Computed values

Calculations on ScHfSb [P4/nmm, No. 129] with r2SCAN+SOC yield a N(E) within ~0.4 eV of EF of 0.749 states/eV per atom.